DFT results

Crystal & Symmetry & Functional & Result \\
\hline
TlPbBr3 & R3c & DFT (LDA) & cell volume (hexagonal axes) 1064 Å³; number of formula units Z 6; volume per atom 35.47 Å³ \\
tetragonal Sn₂Pt₂Y & I4/mmm & DFT-PBE & conventional cell volume 228.5 Å³; number of formula units Z 2 \\
cubic TaInBa₂O₆ & Fm3̄m & PET-MAD-S 1.6 (machine-learned potential) & unit-cell volume 572.8 Å³; number of atoms in the cell 40 \\
cubic Ir₇Mo & Fm3̄m & DFT-r2SCAN & unit-cell volume 457.9 Å³; number of atoms in the cell 32; volume per atom 14.31 Å³ \\
orthorhombic Mn₄BaO₉ & Pmmn & PBE+U & cell volume 334.3 Å³; number of atoms in the cell 28 \\
orthorhombic Sn₂RhY & Cmcm & DFT-r2SCAN & volume of the unit cell (Z = 4) 347.8 Å³ \\
tetragonal InP & P4/nmm & PBE+D3(BJ) & volume of the unit cell 85.31 Å³; number of atoms in the cell 4 \\
monoclinic SnGeBi₄Se₈ & C2/m & GFN1-xTB (tight binding) & conventional cell volume 676.2 Å³; number of formula units Z 2; volume per atom 24.15 Å³ \\
tetragonal CdMgTe₂ & P4̄m2 & DFT-HSE06 & unit cell volume 138.1 Å³; number of formula units Z 1 \\
cubic PdK₂H₆ & Fm3̄m & DFT-r2SCAN & volume of the conventional unit cell (36 atoms) 538.1 Å³ \\
orthorhombic VCu₃Te₂S₂ & Cmm2 & r2SCAN+rVV10 & volume of the conventional unit cell 350.4 Å³; number of atoms in the cell 16 \\
monoclinic Au₂AgNa₃C₆ & C2/m & r2SCAN+rVV10 & conventional cell volume (24 atoms) 423.0 Å³; volume per atom 17.63 Å³ \\